First-principles data

[r²SCAN] LiIrPtGa4 (P4/mmm): unit cell volume (Z = 1) = 106.9 Å³
[PBEsol] Sr2Al3Ge (R-3m): unit cell volume (hexagonal axes) = 402.0 Å³, number of formula units Z = 3